LiMg2O4 (space group Imma)
functional: DFT-r2SCAN
cell volume: 272.4 Å³
number of atoms in the cell: 28

RbBa3Ni2Ir2O12 (space group P-6m2)
functional: DFT-r2SCAN
unit-cell volume: 543.6 Å³
number of formula units Z: 2
volume per atom: 13.59 Å³

NdGaO3 (space group Pnma)
functional: AM05
volume of the conventional unit cell: 231.2 Å³
number of formula units Z: 4

Co5W (space group P-62m, hexagonal)
functional: DFT-HSE06
remark: doubtful
unit cell volume (Z = 1): 74.92 Å³

MgLi3O (space group Pm-3m, cubic)
functional: DFT-r2SCAN
conventional cell volume (Z = 1): 69.07 Å³

Tl2BaCd2O4 (space group C2/m)
functional: DFT-r2SCAN
volume of the unit cell (Z = 2): 364.9 Å³
volume per atom: 20.27 Å³

arsenic trioxide (space group Pnn2, orthorhombic)
functional: r2SCAN+D4
conventional cell volume (Z = 2): 137.4 Å³

Sn2In4Au3 (space group P3m1, trigonal)
functional: DFT-r2SCAN
unit-cell volume: 218.1 Å³
number of atoms in the cell: 9
volume per atom: 24.23 Å³

Mg3Cd3S4Se2 (space group P3m1, trigonal)
functional: N12-SX
unit cell volume (12 atoms): 301.3 Å³
volume per atom: 25.11 Å³

SnNiCu2 (space group F-43m, cubic)
functional: MACE-MPA-0 (machine-learned potential)
cell volume (16 atoms): 221.2 Å³

Sn2Co4NbY (space group P4/mmm, tetragonal)
functional: DFT-r2SCAN
unit cell volume (Z = 1): 124.4 Å³

GeSiC2 (space group P3m1)
functional: PET-OMAD-S (machine-learned potential)
unit-cell volume: 88.88 Å³
number of formula units Z: 2

H3PO (space group R3m)
functional: r2SCAN+D4
unit cell volume (hexagonal axes): 142.7 Å³
number of formula units Z: 3

AgNi2S4 (space group P2/m, monoclinic)
functional: DFT-r2SCAN
volume of the unit cell: 238.8 Å³
number of atoms in the cell: 14

TiNbC (space group I41md)
functional: r2SCAN+SOC
unit cell volume (24 atoms): 326.8 Å³

SnAlMg2 (space group I4/mmm, tetragonal)
functional: HISS+SOC
unit cell volume: 167.8 Å³
number of formula units Z: 2